Computed values

RhPtGe2 (Pmn21)
functional: revTPSS
total magnetic moment: 0.00 μB/formula unit

TaIr5 (P4/mmm)
functional: r2SCAN+rVV10
total magnetic moment: 0.00 μB/formula unit

Cu2Ga2Te3S (C2)
functional: r²SCAN
total magnetic moment: 0.00 μB/formula unit

Cu2Cr3AsS8 (R-3m)
functional: r²SCAN
total magnetic moment: 7.89 μB/formula unit

LaMgAg2 (R-3m)
functional: r²SCAN
total magnetic moment: 0.00 μB/formula unit

Mg2Ag5Sn (P4/mmm)
functional: r²SCAN
total magnetic moment: 0.00 μB/formula unit

Ba8Pt4Sc3O18 (Pm-3m)
functional: r²SCAN
total magnetic moment: 1.00 μB/formula unit

NaCa3CeV3O13 (P1)
functional: r2SCAN+U
total magnetic moment: 0.00 μB/formula unit

Cs6LiPb8 (R-3)
functional: r2SCAN+rVV10
total magnetic moment: 0.88 μB/formula unit

Lu2CuSe3Br (P3m1)
functional: r2SCAN+rVV10
total magnetic moment: 0.00 μB/formula unit

MgZnBeO3 (P61)
functional: r²SCAN
total magnetic moment: 0.00 μB/formula unit

AgBiSn2Se4 (Cmmm)
functional: r2SCAN+rVV10
total magnetic moment: 0.00 μB/formula unit

Ag2CdSiTeS3 (Cm)
functional: r2SCAN+rVV10
total magnetic moment: 0.00 μB/formula unit

PtSeO4 (P42/m)
functional: r²SCAN
total magnetic moment: 0.00 μB/formula unit

Ag3NiSb3S8 (R-3m)
functional: r²SCAN
total magnetic moment: 0.00 μB/formula unit

NiSe2 (Fd-3m)
functional: r2SCAN+rVV10
total magnetic moment: 0.00 μB/formula unit

MnFe3Rh4 (P4/mmm)
functional: r²SCAN
total magnetic moment: 18.31 μB/formula unit

CrFeCo4Al2 (R-3m)
functional: PBEsol+SOC
total magnetic moment: 8.00 μB/formula unit

AlCoF6 (R-3)
functional: HSE06
remark: another spin order may be lower
total magnetic moment: 4.0 μB/formula unit

Ba2Cu2USe5 (C2/m)
functional: r2SCAN+rVV10
total magnetic moment: 2.0 μB/formula unit

NiTi11O24 (Pmma)
functional: r²SCAN
total magnetic moment: 0.00 μB/formula unit

WMo6Re2C9 (P-62m)
functional: r²SCAN
total magnetic moment: 0.00 μB/formula unit

Co2Ni4AlGe5 (I4/mmm)
functional: optB88-vdW
remark: another spin order may be lower
total magnetic moment: 0.95 μB/formula unit

HfTi2N3 (P63/mmc)
functional: r²SCAN
total magnetic moment: 0.00 μB/formula unit

CsSrMnCrN4 (Pbcm)
functional: PBEsol
total magnetic moment: 0.00 μB/formula unit

IrNi5 (Amm2)
functional: v2-sregTM
total magnetic moment: 3.99 μB/formula unit

CrPt6Pb (P4/mmm)
functional: r²SCAN
remark: another spin order may be lower
total magnetic moment: 3.25 μB/formula unit

AgIn2SbTe2 (Cm)
functional: r²SCAN
total magnetic moment: 0.00 μB/formula unit

LaNdIn2O2 (Imma)
functional: r²SCAN
remark: another spin order may be lower
total magnetic moment: 3.32 μB/formula unit

Lu3InSe6 (C2/m)
functional: r2SCAN+rVV10
total magnetic moment: 0.00 μB/formula unit

YH2Se2Br (P21/m)
functional: rev-vdW-DF2
total magnetic moment: 0.00 μB/formula unit

VAu6In (P4/mmm)
functional: r²SCAN
total magnetic moment: 0.00 μB/formula unit